First-principles data

[r2SCAN+U] CsK2Fe3F12 (space group Pmma, no. 51): unit cell volume (36 atoms) = 562.3 Å³
[DFT-r2SCAN] Ti2FeCu (space group P4/mmm, no. 123): unit cell volume (Z = 1) = 53.83 Å³
[r2SCAN+SOC] Pt2Zn2Ga (space group P-3m1, no. 164): unit cell volume (5 atoms) = 80.64 Å³, volume per atom = 16.13 Å³
[PET-MAD-S 1.6+D3(BJ) (machine-learned potential)] Sn4S7Se (space group P3m1, no. 156): unit cell volume (12 atoms) = 279.0 Å³
[DFT-PBEsol] KLiHgAs (space group R3m): unit cell volume (hexagonal axes, 12 atoms) = 315.9 Å³
[DFT-r2SCAN] La3CdO4 (space group Pm-3m, no. 221): unit cell volume = 134.5 Å³, number of formula units Z = 1
[rSCAN] Ni2TaAl (space group P4/mmm, no. 123): unit cell volume (4 atoms) = 51.26 Å³, volume per atom = 12.82 Å³
[DFT-PBEsol] half-Heusler ZrRhBi: unit cell volume (Z = 4) = 257.4 Å³, volume per atom = 21.45 Å³
[r2SCAN+rVV10] BaI2 (space group R-3m, no. 166): unit cell volume (hexagonal axes) = 909.1 Å³, number of formula units Z = 6
[EAM (force field)] CuAg4Al4 (space group I4/mmm, no. 139): unit cell volume = 292.3 Å³, number of formula units Z = 2
[DFT-r2SCAN] CuZnSTe (space group R3m, no. 160): unit cell volume (hexagonal axes) = 265.0 Å³, number of formula units Z = 3, volume per atom = 22.08 Å³
[DFT-PBE] RhNiAs (space group P4/nmm, no. 129): unit cell volume (6 atoms) = 81.91 Å³